DFT results

According to DFT (r2SCAN), CoRh4Pt (P4/mmm) has an energy above hull of 61 meV/atom, a cohesive energy of 5.35 eV/atom, a states at Fermi level of 1.41 per eV per atom, an unenhanced Sommerfeld coefficient of 19.98 mJ/(mol K²), a density of 13.51 g/cm³ and a formation energy with spin-orbit coupling of 0.013 eV/atom.

According to DFT (r2SCAN), La₂Pt₄GaAl₃ (P-4m2) has an energy above hull of 8 meV/atom, a cohesive energy of 5.59 eV/atom, a states at Fermi level of 0.70 per eV per atom, an unenhanced Sommerfeld coefficient of 16.5 mJ/(mol K²), a density of 10.29 g/cm³ and a formation energy with spin-orbit coupling of -1.152 eV/atom.

At the DFT (r2SCAN) level, Ni2CuAgN (P4/mmm) shows an energy above hull of 43 meV/atom, a cohesive energy of 4.14 eV/atom, a states at Fermi level of 0.48 per eV per atom, an unenhanced Sommerfeld coefficient of 5.60 mJ/(mol K²) and a density of 9.02 g/cm³.

According to DFT (r2SCAN), CoNiB (Fdd2) has an energy above hull of 119 meV/atom, a cohesive energy of 5.31 eV/atom, a states at Fermi level of 0.60 per eV per atom, an unenhanced Sommerfeld coefficient of 4.23 mJ/(mol K²) and a density of 7.73 g/cm³.

According to DFT (r2SCAN), Ce5Ru19P12 (P-62m) has an energy above hull of 0.0 meV/atom, a cohesive energy of 5.95 eV/atom, a states at Fermi level of 0.55 per eV per atom, an unenhanced Sommerfeld coefficient of 46.8 mJ/(mol K²) and a density of 9.21 g/cm³.

According to DFT (r2SCAN), CaCuAgGe₂ (I-4m2) has an energy above hull of 45 meV/atom, a cohesive energy of 3.65 eV/atom, a states at Fermi level of 0.29 per eV per atom, an unenhanced Sommerfeld coefficient of 3.40 mJ/(mol K²) and a density of 6.28 g/cm³.

When ZnGeAs2 (chalcopyrite, I-42d) is measured, the density is 5.32 g/cm³. At the DFT (r2SCAN) level, ZnGeAs2 (P-4m2) shows an energy above hull of 27 meV/atom, a cohesive energy of 2.97 eV/atom, a states at Fermi level of 0.02 per eV per atom, an unenhanced Sommerfeld coefficient of 0.24 mJ/(mol K²) and a density of 5.31 g/cm³.

At the r²SCAN+rVV10 level, BiSc₃Te₂ (I4/mmm) shows an energy above hull of 52 meV/atom, a cohesive energy of 4.52 eV/atom, a states at Fermi level of 0.62 per eV per atom, an unenhanced Sommerfeld coefficient of 8.70 mJ/(mol K²), a density of 6.45 g/cm³ and a formation energy with spin-orbit coupling of -1.141 eV/atom.

At the DFT (r2SCAN) level, ScZr₂NiIr₂Al₃ (Amm2) shows an energy above hull of 39 meV/atom, a cohesive energy of 5.90 eV/atom, a states at Fermi level of 0.58 per eV per atom, an unenhanced Sommerfeld coefficient of 12.24 mJ/(mol K²), a density of 8.29 g/cm³ and a formation energy with spin-orbit coupling of -0.894 eV/atom.

According to DFT (r2SCAN), Ba2RhPtGa6 (R-3m) has an energy above hull of 28 meV/atom, a cohesive energy of 3.87 eV/atom, a states at Fermi level of 0.37 per eV per atom, an unenhanced Sommerfeld coefficient of 8.6 mJ/(mol K²), a density of 7.42 g/cm³ and a formation energy with spin-orbit coupling of -0.648 eV/atom.

According to r²SCAN+rVV10, Sr₄InSnN₂ (Amm2) has an energy above hull of 53 meV/atom, a cohesive energy of 3.66 eV/atom, a states at Fermi level of 0.27 per eV per atom, an unenhanced Sommerfeld coefficient of 5.12 mJ/(mol K²), a density of 5.02 g/cm³ and a formation energy with spin-orbit coupling of -0.729 eV/atom.

According to r²SCAN+rVV10, CaRhBi3 (Amm2) has an energy above hull of 121 meV/atom, a cohesive energy of 3.53 eV/atom, a states at Fermi level of 0.49 per eV per atom, an unenhanced Sommerfeld coefficient of 5.75 mJ/(mol K²), a density of 9.35 g/cm³ and a formation energy with spin-orbit coupling of -0.368 eV/atom.

According to DFT (r2SCAN), Zr2PdBe2 (P4/mbm) has an energy above hull of 0.0 meV/atom, a cohesive energy of 5.03 eV/atom, a states at Fermi level of 0.63 per eV per atom, an unenhanced Sommerfeld coefficient of 7.40 mJ/(mol K²) and a density of 6.64 g/cm³.

At the DFT (r2SCAN) level, LaNi₂Ga₄ (Pnma) shows an energy above hull of 18 meV/atom, a cohesive energy of 4.09 eV/atom, a states at Fermi level of 0.36 per eV per atom, an unenhanced Sommerfeld coefficient of 6.02 mJ/(mol K²) and a density of 7.52 g/cm³.

According to DFT (r2SCAN), NbFe₆Al₅ (Immm) has an energy above hull of 116 meV/atom, a cohesive energy of 4.54 eV/atom, a states at Fermi level of 0.52 per eV per atom, an unenhanced Sommerfeld coefficient of 14.6 mJ/(mol K²) and a density of 6.08 g/cm³.

According to DFT (r2SCAN), YSc2HfP4 (P2/m) has an energy above hull of 26 meV/atom, a cohesive energy of 5.68 eV/atom, a states at Fermi level of 0.20 per eV per atom, an unenhanced Sommerfeld coefficient of 3.76 mJ/(mol K²), a density of 5.14 g/cm³ and a formation energy with spin-orbit coupling of -1.665 eV/atom.